Computed values

Compound, Symmetry, Case, Theory, Remark, Result, experimental value
La3Rh10Ge5, "P-62m, #189", spin-paired calculation, r²SCAN, -, D_calc 9.51 g/cm³; cohesive energy Ec 5.52 eV/atom; density of states at the Fermi level 0.62 per eV per atom, -
CrMoN3, "P4/nmm, #129", -, r²SCAN, -, E_form -0.27 eV/atom, -
PbBiO2F, "Pnma, #62", -, r2SCAN+rVV10, -, volume 17.3 A^3/atom, -
MgZnSe2, "P6_3mc, #186", -, PET-OMAD-S+D3(BJ) (machine-learned potential), without LO-TO splitting, highest-frequency Γ mode without LO–TO splitting 342 cm-1, -
CsCl-type TmIn, -, -, r²SCAN, -, D_calc 9.35 g/cm³; E_compound − E_competing phases 13 meV/atom; density of states at the Fermi level 0.49 per eV per atom, -
AlPO4 tridymite, "P6_3mc, #186", -, PBE, -, D_calc 1.88 g/cm³; E_compound − E_competing phases 15 meV/atom; cohesive energy Ec 5.85 eV/atom, "AlPO4 (berlinite, P3121): density 2.64 g/cm³ (natural crystal)"
Sc2AlGaO6, R3, -, PBE, -, D_calc 4.393 g/cm³; mean nearest-neighbour distance 1.975 Å; cell length a 5.158 Å; lattice parameter c 13.91 Å; average nearest-neighbor distance at the 6-coordinate Sc site 2.130 Å, -
2H-LiNbS2, P63/mmc, -, HSE06 with spin-orbit coupling, -, computed band-gap energy 1.14 eV, -
MoI4F2, "I4/mmm, #139", -, "r2SCAN, from the optical spectrum", -, Drude plasma energy ħω_p 1.22 eV, -
KMgAs, P63/mmc, -, PBE, -, E_form -0.56 eV/atom, -
Bi2Sc2Hf3S12, "C2/m, #12", -, r2SCAN+rVV10, -, D_calc 5.22 g/cm³; E_compound − E_competing phases 45 meV/atom; cohesive energy Ec 5.22 eV/atom, -
V2FePt3, "P4/nmm, #129", -, r²SCAN, -, D_calc 14.52 g/cm³; E_compound − E_competing phases 17 meV/atom; cohesive energy Ec 5.75 eV/atom; density of states at the Fermi level 0.70 per eV per atom, -
Pt2CuGa, I4/mmm, -, r²SCAN, -, D_calc 15.60 g/cm³; E_compound − E_competing phases -40 meV/atom; cohesive energy Ec 5.04 eV/atom; density of states at the Fermi level 0.24 per eV per atom, -
Hg2S, "Pn-3m, #224", -, r²SCAN, doubtful, "near-Fermi-level density of states (DOS, window half-width ≈ 0.2 eV) 0.701 states/eV per atom", -
KMn2O4, "P2_1/m, #11", -, PBE, -, site magnetic moment (max.) 2.12 μ_B; Js 0.64 T; absolute spin polarisation at the Fermi level 100 %; energy by which FM order is favored over the best competing order 0.0 meV per magnetic atom, -
Nb4C3, Pm-3m, -, "r2SCAN+rVV10, from the Fermi surface", -, mean free-carrier plasma frequency ωpl 4.23 eV, -
MgCd5Zn2, "Amm2, #38", -, r²SCAN, -, E_form 0.04 eV/atom, -
ramsdellite-type TiO2, -, -, r2SCANh, -, computed band-gap energy 3.84 eV, TiO2 (phase not stated): band gap 3.2 eV (pure)
LiVRhGa, "F-43m, #216", -, r2SCAN+rVV10, -, volume 12.9 A^3/atom, -
UReB4, "Cmmm, #65", spin-paired calculation, r²SCAN, -, E_form -0.56 eV/atom, -
Cr3O8, "P-3, #147", -, r²SCAN, -, D_calc 3.09 g/cm³; cohesive energy Ec 4.78 eV/atom, -
B2 LaMg, "Pm-3m, #221", -, PBE, -, magnetic moment 0.00 μB/atom, -
HgZnBO3, "Cm, #8", -, r2SCAN+rVV10, -, volume 14.3 A^3/atom, -
InBP2, "P-4m2, #115", -, PET-OMAD-S (machine-learned potential), -, θD from elastic constants 459.9 K, -